Computed values

r²SCAN run on Ir₂MgCa₂ (space group #15) finished: volume = 21.7 Å³/atom
HSEsol run on Y₂GeS (space group #166) finished: lowest optical phonon at the zone centre (negative if imaginary) = 136.3 cm⁻¹
N12 run on SnBaS₃ (space group #62), (0 1 0)-oriented surface, 7.9 Å thick film finished: calculated smallest direct gap = 1.540 eV
r²SCAN run on PdCo₄Hf₅ (space group #123) finished: electrons per atom (filled shells, Hf 5d) = 3.1, band centre from the Fermi level (filled shells, Hf 5d) = -2.66 eV, electrons per atom (filled shells, Co 3d) = 7.7, band centre from the Fermi level (filled shells, Co 3d) = -2.58 eV, electrons per atom (filled shells, Pd 4d) = 9.2, band centre from the Fermi level (filled shells, Pd 4d) = -4.03 eV